## CuMgP₂O₇ in P1̄, triclinic
r²SCAN+U+rVV10 results
volume of the unit cell: 233.2 Å³
number of formula units Z: 2

## PbHg₂ZnS₄ in R3m, rhombohedral
r²SCAN+rVV10 results
cell volume V (hexagonal axes): 618.0 Å³
number of formula units Z: 3
volume per atom: 25.75 Å³

## Ca₂Cu₄Te₃Se in Cm, monoclinic
PBEsol results
volume of the conventional unit cell: 437.9 Å³
number of atoms in the cell: 20

## Gd₃BiSn₄O₁₄ in R3̄m, rhombohedral
r²SCAN results
volume of the unit cell (hexagonal axes): 871.9 Å³
number of formula units Z: 3
volume per atom: 13.21 Å³